Calculated properties

| Formula | Symmetry | Method | Net moment [μB/formula unit] |
|---|---|---|---|
| BaRe$_{4}$B$_{4}$ | P4$_{2}$/n | DFT-r2SCAN | 0.00 |